compound & functional & strongest Raman line [cm-1] & strongest Raman line percent of area & strongest Raman line efficiency [×10⁻⁹ per cm per sr] & total Raman efficiency [×10⁻⁹ per cm per sr] & mean electronic permittivity \\
\hline
double perovskite Ca$_2$ScSbO$_6$ & DFT (r2SCAN) & 750 & 29 & 89 & 300 & 3.89 \\